We ran DFT (r2SCAN) on trigonal RhPtNiAl3 (P3m1) (-1.5% biaxial strain in the (0001) plane) and found that its atomic volume is 13 A^3/atom.

We ran DFT (r2SCAN) on Sc3AsSe (P21/m) and found that its shear modulus is 44.1 GPa, its elastic modulus (E) is 111 GPa, its Poisson coefficient is 0.26, its mass density is 4.40 g cm⁻³, its bulk modulus is 76.7 GPa and its A_U is 1.2.

When Na3LaSm2Se6 (C2/m) is calculated with r²SCAN+rVV10, the electron effective mass for density of states calculations is 1.3 m_e, the effective density of states in the conduction band at 300 K is 3.5e+19 cm^-3, the energy distance from the lowest conduction band to the next is 0.37 eV, the hole effective mass m_h* is 1.2 m_e, the m_h* (DOS) is 3.6 m_e and the 300 K effective density of valence-band states N_V is 1.7e+20 cm^-3.

When tetragonal Cu3SbTe4 (I-42m) is calculated with MACE-MPA-0 (machine-learned potential), the lowest optical phonon frequency at Γ (imaginary shown as negative) is 49.05 cm^-1.